{"formula": "rhombohedral CN₂O₂Ti₅", "sg": "#166", "xc": "DFT (r2SCAN)", "shear modulus [GPa]": 147, "Young's modulus [GPa]": 368, "Poisson ratio": 0.26, "density [g/cm³]": 5.30, "hydrostatic bulk modulus [GPa]": 252, "universal anisotropy index": 0.18}
{"formula": "tetragonal Ge₆Ru₄Y", "sg": "#121", "xc": "DFT (r2SCAN)", "shear modulus [GPa]": 76.7, "Young's modulus [GPa]": 198, "Poisson ratio": 0.29, "density [g/cm³]": 8.08, "hydrostatic bulk modulus [GPa]": 159, "universal anisotropy index": 0.05}
{"formula": "monoclinic F₂NaO₄SV", "sg": "#14", "xc": "r2SCAN+U", "shear modulus [GPa]": 24, "Young's modulus [GPa]": 57}
{"formula": "rhombohedral Mn₁₂Ni₄TaTi₃Zr₄", "sg": "#146", "xc": "DFT (r2SCAN)", "shear modulus [GPa]": 77, "Young's modulus [GPa]": 186}
{"formula": "rhombohedral LaTi₂Zn₉", "sg": "#166", "xc": "DFT (r2SCAN)", "shear modulus [GPa]": 61.6, "Young's modulus [GPa]": 153, "Poisson ratio": 0.24, "density [g/cm³]": 7.02, "hydrostatic bulk modulus [GPa]": 97.0, "universal anisotropy index": 0.03}
{"formula": "NaMn(CO3)2", "sg": "P-1", "xc": "r2SCAN+U", "shear modulus [GPa]": 38, "Young's modulus [GPa]": 95}
{"formula": "orthorhombic AgS₂Y₄", "sg": "#63", "xc": "DFT (r2SCAN)", "shear modulus [GPa]": 40.0, "Young's modulus [GPa]": 102, "Poisson ratio": 0.28, "density [g/cm³]": 5.12, "hydrostatic bulk modulus [GPa]": 76.4, "universal anisotropy index": 0.47}
{"formula": "tetragonal Mo₈Ta", "sg": "#139", "xc": "DFT (r2SCAN)", "shear modulus [GPa]": 127, "Young's modulus [GPa]": 328}
{"formula": "trigonal Ba₃Nb₂O₉Zn", "sg": "#164", "xc": "DFT (r2SCAN)", "shear modulus [GPa]": 71.8, "Young's modulus [GPa]": 185, "Poisson ratio": 0.29, "density [g/cm³]": 6.50, "hydrostatic bulk modulus [GPa]": 148, "universal anisotropy index": 0.57, "experiment": "density = 6.511 g/cm³ (1:2 ordered hexagonal perovskite, theoretical density from lattice parameters)"}
{"formula": "tetragonal Ni₂Si₃Y", "sg": "#139", "xc": "DFT (r2SCAN)", "shear modulus [GPa]": 81.4, "Young's modulus [GPa]": 205, "Poisson ratio": 0.26, "density [g/cm³]": 5.36, "hydrostatic bulk modulus [GPa]": 139, "universal anisotropy index": 0.37}
{"formula": "L-FMg₂N", "xc": "DFT (r2SCAN)", "shear modulus [GPa]": 79, "Young's modulus [GPa]": 192}
{"formula": "monoclinic CaFeGe₂O₆", "sg": "#15", "xc": "r2SCAN+U", "shear modulus [GPa]": 41.9, "Young's modulus [GPa]": 111, "Poisson ratio": 0.33, "density [g/cm³]": 4.60, "hydrostatic bulk modulus [GPa]": 106, "universal anisotropy index": 0.82}
{"formula": "cubic Mg₃O₄V", "sg": "#221", "xc": "r2SCAN+U", "shear modulus [GPa]": 128, "Young's modulus [GPa]": 307, "Poisson ratio": 0.20, "density [g/cm³]": 4.08, "hydrostatic bulk modulus [GPa]": 172, "universal anisotropy index": 0.00}
{"formula": "RhPt2Zn5", "sg": "I4/mmm", "xc": "DFT (r2SCAN)", "shear modulus [GPa]": 65.2, "Young's modulus [GPa]": 173, "Poisson ratio": 0.33, "density [g/cm³]": 12.2, "hydrostatic bulk modulus [GPa]": 166, "universal anisotropy index": 0.81}
{"formula": "hexagonal Sc₃Si₃V₂", "sg": "#193", "xc": "DFT (r2SCAN)", "shear modulus [GPa]": 89, "Young's modulus [GPa]": 206}
{"formula": "AgBiP2Se6", "sg": "R-3", "xc": "r2SCAN+rVV10", "shear modulus [GPa]": 12.9, "Young's modulus [GPa]": 33.3, "Poisson ratio": 0.29, "density [g/cm³]": 5.52, "hydrostatic bulk modulus [GPa]": 23.0, "universal anisotropy index": 2.0}
{"formula": "orthorhombic ordered HfGa₀.₅Al₀.₅", "sg": "#38", "xc": "DFT (r2SCAN)", "shear modulus [GPa]": 75.2, "Young's modulus [GPa]": 189, "Poisson ratio": 0.25, "density [g/cm³]": 10.2, "hydrostatic bulk modulus [GPa]": 127, "universal anisotropy index": 1.4}
{"formula": "Ti2InSn", "sg": "P4/mmm", "xc": "DFT (r2SCAN)", "shear modulus [GPa]": 55.7, "Young's modulus [GPa]": 139, "Poisson ratio": 0.25, "density [g/cm³]": 7.08, "hydrostatic bulk modulus [GPa]": 92.0, "universal anisotropy index": 0.66}
{"formula": "rhombohedral Bi₁₀Se₃", "sg": "#166", "xc": "r2SCAN+rVV10", "shear modulus [GPa]": 19, "Young's modulus [GPa]": 48}
{"formula": "monoclinic F₇RbSb₂", "sg": "#14", "xc": "r2SCAN+rVV10", "shear modulus [GPa]": 10.7, "Young's modulus [GPa]": 28.0, "Poisson ratio": 0.31, "density [g/cm³]": 4.51, "hydrostatic bulk modulus [GPa]": 22.6, "universal anisotropy index": 1.9, "experiment": "density = 4.328 g/cm³ (monoclinic)"}
{"formula": "hexagonal OSn₃Ti₅", "sg": "#193", "xc": "DFT (r2SCAN)", "shear modulus [GPa]": 69.6, "Young's modulus [GPa]": 177, "Poisson ratio": 0.27, "density [g/cm³]": 6.78, "hydrostatic bulk modulus [GPa]": 129, "universal anisotropy index": 0.05}
{"formula": "tetragonal CaErPr₂Zn₂", "sg": "#123", "xc": "DFT (r2SCAN)", "shear modulus [GPa]": 19, "Young's modulus [GPa]": 50}
{"formula": "tetragonal As₃La₂Ni₄P", "sg": "#115", "xc": "DFT (r2SCAN)", "shear modulus [GPa]": 61.5, "Young's modulus [GPa]": 159, "Poisson ratio": 0.29, "density [g/cm³]": 7.66, "hydrostatic bulk modulus [GPa]": 126, "universal anisotropy index": 0.10}
{"formula": "monoclinic C₂H₃KN₄O₄", "sg": "#14", "xc": "r2SCAN+rVV10", "shear modulus [GPa]": 11.8, "Young's modulus [GPa]": 30.4, "Poisson ratio": 0.29, "density [g/cm³]": 2.08, "hydrostatic bulk modulus [GPa]": 22.6, "universal anisotropy index": 1.3}
{"formula": "hcp Pd", "xc": "DFT (r2SCAN)", "shear modulus [GPa]": 51.3, "Young's modulus [GPa]": 141, "Poisson ratio": 0.37, "density [g/cm³]": 11.8, "hydrostatic bulk modulus [GPa]": 182, "universal anisotropy index": 0.99, "experiment": "Pd (Fm-3m): shear modulus = 44.1 GPa (polycrystal, 293 K), Poisson's ratio = 0.393 (polycrystal, 291 K, pure, cast), density = 12 g/cm³ (near STP); Pd (fcc, Fm-3m): Young's modulus = 123 GPa, bulk modulus = 189 GPa (293 K, adiabatic)"}
{"formula": "trigonal Ba₂GaO₆Ta", "sg": "#164", "xc": "DFT (r2SCAN)", "shear modulus [GPa]": 79, "Young's modulus [GPa]": 202}
{"formula": "rhombohedral Pd₄Sc₃Zr", "sg": "#166", "xc": "DFT (r2SCAN)", "shear modulus [GPa]": 37.8, "Young's modulus [GPa]": 103, "Poisson ratio": 0.36, "density [g/cm³]": 7.45, "hydrostatic bulk modulus [GPa]": 121, "universal anisotropy index": 0.04}
{"formula": "trigonal N₂Sn₃Sr₉", "sg": "#164", "xc": "DFT (r2SCAN)", "shear modulus [GPa]": 24.1, "Young's modulus [GPa]": 58.6, "Poisson ratio": 0.22, "density [g/cm³]": 4.45, "hydrostatic bulk modulus [GPa]": 34.5, "universal anisotropy index": 0.37}
{"formula": "tetragonal Ca₅SbSn₂", "sg": "#140", "xc": "DFT (r2SCAN)", "shear modulus [GPa]": 28.0, "Young's modulus [GPa]": 67.1, "Poisson ratio": 0.20, "density [g/cm³]": 3.72, "hydrostatic bulk modulus [GPa]": 36.2, "universal anisotropy index": 0.35}
{"formula": "orthorhombic B₅NiV₃", "sg": "#63", "xc": "DFT (r2SCAN)", "shear modulus [GPa]": 219, "Young's modulus [GPa]": 524}
{"formula": "tetragonal N₂SiZn", "sg": "#115", "xc": "DFT (r2SCAN)", "shear modulus [GPa]": 126, "Young's modulus [GPa]": 318}
{"formula": "orthorhombic B₂BaO₁₃S₃", "sg": "#62", "xc": "DFT (r2SCAN)", "shear modulus [GPa]": 24.6, "Young's modulus [GPa]": 60.0, "Poisson ratio": 0.22, "density [g/cm³]": 3.20, "hydrostatic bulk modulus [GPa]": 33.6, "universal anisotropy index": 2.1}